Computed values

crystal  symmetry  case  theory  share of the density of states projected onto magnetic ions at the poorer edge of that gap [%]
FeO₂ (iron dioxide)  Ima2  double counting: following, bands: pbesol, kelvin: 600  PBEsol+DMFT at 600 K  0.00
SrMnP₂O₇ (strontium manganese pyrophosphate)  P2₁/c  -  PBEsol+DMFT at 600 K  18